According to DFT-r2SCAN, AgIn2 (space group I4_1/amd, No. 141) has an E_hull of 43 meV/atom, a cohesive energy (E_coh) of 2.58 eV per atom, a DOS at the Fermi level of 0.37 per eV per atom, a band value of the electronic specific heat coefficient of 2.61 mJ/(mol K²) and a density of 8.30 g/cm^3.
At the PBEsol+DMFT level, the Co8Al(001) surface (space group I4/mmm, No. 139) (7.0 Å film) shows an electronic specific-heat coefficient γ of 253.89 mJ/(mol K²).
At the DFT-r2SCAN level, NaZnPO4 (sodium zinc phosphate) (space group P2_1/c, No. 14) shows a vibrational contribution to the entropy at 50 K of 12.6 J/(mol K), a vibrational contribution to the entropy at 100 K of 41.3 J/(mol K), a vibrational contribution to the entropy at 200 K of 95.2 J/(mol K), a vibrational contribution to the entropy at 298 K of 139.3 J/(mol K), a vibrational contribution to the entropy at 600 K of 236.6 J/(mol K) and a vibrational contribution to the entropy at 1000 K of 319.2 J/(mol K).
At the DFT-r2SCAN level, HfAuZn (space group P63/mmc) shows an E_hull of 20 meV/atom, a cohesive energy (E_coh) of 4.20 eV per atom, a DOS at the Fermi level of 0.51 per eV per atom, a band value of the electronic specific heat coefficient of 3.63 mJ/(mol K²), a density of 14.14 g/cm^3 and a heat of formation with spin-orbit effects included of -0.480 eV per atom.
At the PBEsol+DMFT level, Z phase (TaCrN) (+1% biaxial strain in the (100) plane) shows an electronic specific-heat coefficient γ of 2.718 mJ/(mol K²).
According to DFT-r2SCAN, Sc8P4S3 (space group C2/m, No. 12) has an E_hull of 20 meV/atom, a cohesive energy (E_coh) of 5.43 eV per atom, a DOS at the Fermi level of 0.43 per eV per atom, a band value of the electronic specific heat coefficient of 15.3 mJ/(mol K²) and a density of 3.35 g/cm^3.
According to DFT-r2SCAN, ScTaGa (space group P4/nmm, No. 129) has an E_hull of 17 meV/atom, a cohesive energy (E_coh) of 5.38 eV per atom, a DOS at the Fermi level of 0.34 per eV per atom, a band value of the electronic specific heat coefficient of 2.40 mJ/(mol K²), a density of 8.46 g/cm^3 and a heat of formation with spin-orbit effects included of -0.442 eV per atom.
According to r2SCAN+rVV10, CaSnSb (space group Cmcm, No. 63) has an E_hull of 109 meV/atom, a cohesive energy (E_coh) of 3.44 eV per atom, a DOS at the Fermi level of 0.43 per eV per atom, a band value of the electronic specific heat coefficient of 3.03 mJ/(mol K²), a density of 5.66 g/cm^3 and a heat of formation with spin-orbit effects included of -0.619 eV per atom.